{"formula": "Sr12Ag2MgIn", "sg": "Cmmm", "xc": "PBEsol", "remark": "doubtful: it relaxed to a cell whose proportions differ from the given one's by over 8%", "unit cell volume (Z = 2) [Å³]": 1322}
{"formula": "RhAl2", "sg": "P-62m", "xc": "r2SCAN", "unit cell volume [Å³]": 128.3, "number of formula units Z": 3, "volume per atom [Å³]": 14.26}
{"formula": "ZrFe2Sn", "sg": "Fm-3m", "xc": "PET-MAD-S 1.6 (machine-learned potential)", "cell volume (Z = 4) [Å³]": 238.5}
{"formula": "Al₃Ga₃WO₁₂", "sg": "R3", "xc": "revTPSS", "unit cell volume (hexagonal axes, 57 atoms) [Å³]": 549.6}
{"formula": "Hf₂VPtSi₄", "sg": "Pm", "xc": "PBEsol", "cell volume (Z = 1) [Å³]": 125.3}
{"formula": "cryolite-type sodium hexafluoroscandate", "xc": "r2SCAN", "unit-cell volume (20 atoms) [Å³]": 257.8}
{"formula": "GaAl₂As₃", "sg": "C222", "xc": "PET-OMAD-S (machine-learned potential)", "unit cell volume [Å³]": 548.7, "number of atoms in the cell": 24, "volume per atom [Å³]": 22.86}
{"formula": "Li₂VF₆", "sg": "P4₂/mnm", "xc": "PBEsol", "cell volume V [Å³]": 187.5, "number of atoms in the cell": 18}
{"formula": "GePN3", "sg": "Amm2", "xc": "PET-OMat-S (machine-learned potential)", "volume of the conventional unit cell (Z = 2) [Å³]": 120.8}
{"formula": "CsLiPt₃Ga₂", "sg": "P-4m2", "xc": "PBE", "unit cell volume (Z = 2) [Å³]": 329.3}
{"formula": "ordered In₀.₅Al₀.₅Sb", "sg": "P-4m2", "xc": "PBEsol", "cell volume (4 atoms) [Å³]": 127.3, "volume per atom [Å³]": 31.83}
{"formula": "ordered InP₀.₈As₀.₂", "sg": "R3m", "xc": "PET-OMat-S (machine-learned potential)", "volume of the unit cell (hexagonal axes, 30 atoms) [Å³]": 812.1}
{"formula": "Hg2Cd3SeS4", "sg": "I-4m2", "xc": "r²SCAN+rVV10", "volume of the unit cell [Å³]": 518.0, "number of atoms in the cell": 20}
{"formula": "Tc₃NiP₄", "sg": "Pm", "xc": "r2SCAN", "cell volume V [Å³]": 105.8, "number of atoms in the cell": 8, "volume per atom [Å³]": 13.23}
{"formula": "V3Co6Zn2Ga", "sg": "Immm", "xc": "r2SCAN", "cell volume V [Å³]": 277.2, "number of atoms in the cell": 24, "volume per atom [Å³]": 11.55}
{"formula": "Ba₃Cu₂Ga", "sg": "P6₃/mmc", "xc": "r2SCAN", "cell volume V [Å³]": 440.9, "number of atoms in the cell": 12}
{"formula": "MgAl₂SiN₄", "sg": "P2₁", "xc": "r²SCAN+rVV10", "volume of the conventional unit cell (32 atoms) [Å³]": 334.4}
{"formula": "RbCoO₂", "sg": "Pna2₁", "xc": "HSE06", "cell volume (16 atoms) [Å³]": 267.0}
{"formula": "Au₄Al₅Ga₃", "sg": "P-43m", "xc": "r2SCAN", "conventional cell volume [Å³]": 218.5, "number of formula units Z": 1}
{"formula": "NbRuN", "sg": "P4/nmm", "xc": "PET-OMat-S (machine-learned potential)", "volume of the unit cell (6 atoms) [Å³]": 73.61, "volume per atom [Å³]": 12.27}
{"formula": "SrMg₂O₃", "sg": "Immm", "xc": "HSE06", "cell volume (12 atoms) [Å³]": 146.2}
{"formula": "Sc₃BIn", "sg": "R-3m", "xc": "SevenNet-0 (machine-learned potential)", "unit cell volume (hexagonal axes, 15 atoms) [Å³]": 312.0, "volume per atom [Å³]": 20.80}
{"formula": "LuSc15In32O72", "sg": "P3", "xc": "r2SCAN", "volume of the unit cell (120 atoms) [Å³]": 1494, "volume per atom [Å³]": 12.45}
{"formula": "Ba₂Th₃CSb₃", "sg": "P6₃/mcm", "xc": "r2SCAN", "unit cell volume (18 atoms) [Å³]": 547.9}
{"formula": "Y₄Bi₃PS₄", "sg": "I-42m", "xc": "HSE06", "volume of the unit cell [Å³]": 568.0, "number of atoms in the cell": 24}
{"formula": "PbGeSi₄N₈", "sg": "Pm", "xc": "PET-OMat-S (machine-learned potential)", "unit-cell volume (14 atoms) [Å³]": 168.9}
{"formula": "Ta₂O₃Se", "sg": "P3m1", "xc": "optB88-vdW", "unit cell volume [Å³]": 87.60, "number of formula units Z": 1}
{"formula": "dicalcium germanide (Ca₂Ge)", "sg": "Pnma", "xc": "r2SCAN", "cell volume V (12 atoms) [Å³]": 333.4}
{"formula": "KScTi₂O₆", "sg": "Amm2", "xc": "PBEsol", "volume of the conventional unit cell (20 atoms) [Å³]": 234.4}
{"formula": "CaZrPbO₅", "sg": "P-1", "xc": "LDA", "unit cell volume (16 atoms) [Å³]": 216.9, "volume per atom [Å³]": 13.56}
{"formula": "TiRhP", "sg": "F-43m", "xc": "vdW-DF", "cell volume V (12 atoms) [Å³]": 199.1}
{"formula": "Nb₇Cu", "sg": "I4/mmm", "xc": "GFN1-xTB (tight binding)", "cell volume V (16 atoms) [Å³]": 293.9, "volume per atom [Å³]": 18.37}